Mo2AlRh (I4/mmm) by r²SCAN+rVV10 => formation energy -0.3 eV/atom